Crystal, Space group, Functional, Result
hexagonal Ni3RuIr3 intermetallic, P63/m, DFT (r2SCAN), absolute value of eQV_zz/h at the ruthenium nucleus 18.3 MHz; highest-frequency Ru NQR line 5.48 MHz
Rh2GeSi, P21/m, DFT (r2SCAN), unscreened intraband plasma energy 3.04 eV; minimum Drude plasma frequency over polarization directions 1.55 eV; lowest bulk plasmon energy 20.83 eV; solar absorptance of an opaque sample 54 %; light transmittance τ_v of a 10 nm layer 22 %; spectral width of the hyperbolic regime 0.30 eV